rhombohedral AuHf₄C₂N (R-3m, No. 166), Ag in an interstitial position by DFT-r2SCAN => binding energy of an extra silver atom to the host lattice -1.64 eV, effective volume of one added silver atom 15.2 Å^3, net cell magnetic moment change ΔM for one added Ag atom 0.00 Bohr magnetons